DFT results

Within PET-OMat-S (machine-learned potential), ZrNbTi2V2Ru2 in P-4m2 is found to have a unit cell volume of 128.3 Å³, a number of atoms in the cell of 8 and a volume per atom of 16.04 Å³.
Within DFT-r2SCAN, TiNiSi4 in R-3m is found to have a unit cell volume (hexagonal axes) of 263.0 Å³ and a number of formula units Z of 3.
Within DFT (LDA), ordered Ga0.5Al0.5P in R3m is found to have a volume of the unit cell (hexagonal axes) of 240.2 Å³ and a number of atoms in the cell of 12.
Within DFT-r2SCAN, Mn7C in C2/m is found to have a unit cell volume (Z = 4) of 425.9 Å³.
Within DFT-r2SCAN, Cs2PbF6 in P-3m1 is found to have a unit cell volume of 178.9 Å³, a number of formula units Z of 1 and a volume per atom of 19.88 Å³.
BaSnS3 in C2/m was studied in MACE-MPA-0 (machine-learned potential), where its cell volume (20 atoms) equals 593.5 Å³ and its volume per atom equals 29.68 Å³.
rutile chromium dioxide in P42/mnm was studied in DFT-r2SCAN (remark: not the ground state), where its conventional cell volume equals 56.89 Å³ and its number of formula units Z equals 2.
PdSnSb2 in R3m was studied in DFT (LDA), where its cell volume V (hexagonal axes) equals 351.0 Å³ and its number of atoms in the cell equals 12.